Simulation summary

- Mg5Rh4Cu (P4/mmm): r²SCAN ΔEf -0.41 eV/atom
- TiSnPt2S8 (P2/m): LDA (remark: doubtful: it relaxed to a cell whose proportions differ from the given one's by over 8%) ΔEf -0.82 eV/atom